{"formula": "Ti₂NiBeP₂", "sg": "Pmn2₁, No. 31", "xc": "r2SCAN", "crystallographic density Dx [g/cm3]": 5.16, "signed distance to the hull of all other phases (positive above) [meV/atom]": 58, "cohesive energy (E_coh) [eV/atom]": 5.07, "N(EF) [per eV per atom]": 0.19}